At the SevenNet-0 (machine-learned potential) level, Sr2Au3Sb3O8 (space group R32) shows a unit-cell volume (hexagonal axes, Z = 3) of 772.4 Å³ and a volume per atom of 16.09 Å³.
According to HSE06 hybrid DFT, CsRbPdSe2 (space group Imm2) has a unit-cell volume of 314.3 Å³ and a number of formula units Z of 2.
At the MACE-MPA-0 (machine-learned potential) level, NaAg3Ge2S6 (space group P1) shows a cell volume (Z = 1) of 286.3 Å³.
According to PET-OMAD-S (machine-learned potential), Ag5Cu3 (space group P2/m) has a unit cell volume (Z = 1) of 117.5 Å³ and a volume per atom of 14.68 Å³.
At the SevenNet-0 (machine-learned potential) level, Ca2PdHgO4 (space group P4/mmm) shows a cell volume (8 atoms) of 143.4 Å³.
At the GGA-PBEsol level, Sc2In2S (space group R-3m) shows a unit cell volume (hexagonal axes, 15 atoms) of 327.3 Å³.
According to PET-OMAD-S (machine-learned potential), Li4ZnCd3As4 (space group P-43m) has a conventional cell volume (12 atoms) of 232.3 Å³.
According to PET-OMAD-S (machine-learned potential), MoCu (space group P4/nmm) has a volume of the conventional unit cell (4 atoms) of 54.50 Å³.
At the r2SCAN meta-GGA level, MgRuSn2 (space group Cmcm) shows a conventional cell volume (Z = 4) of 317.4 Å³ and a volume per atom of 19.84 Å³.
According to PET-OMAD-S (machine-learned potential), Ag4Al3 (space group Immm) has a unit cell volume (14 atoms) of 225.0 Å³.
At the GGA-PBEsol level, Ni2MnIn (space group Fm-3m) shows a volume of the unit cell (16 atoms) of 211.6 Å³.
According to HSE06 hybrid DFT, B4C (space group Cm) has a conventional cell volume of 214.8 Å³ and a number of atoms in the cell of 30.
At the MACE-MPA-0 (machine-learned potential) level, Nb4TiN5 (space group I4/mmm) shows a cell volume (20 atoms) of 213.9 Å³.
At the PET-OMat-S (machine-learned potential) level, Sr2FeCoN4 (space group Cmc21) shows a cell volume (32 atoms) of 453.3 Å³.
According to HSE06 hybrid DFT, Ge2SiO6 (space group P42/mnm) has a cell volume V of 157.3 Å³ and a number of atoms in the cell of 18.
According to r2SCAN meta-GGA, Mg6IrIn2 (space group P-62m) has a conventional cell volume of 185.8 Å³, a number of atoms in the cell of 9 and a volume per atom of 20.64 Å³.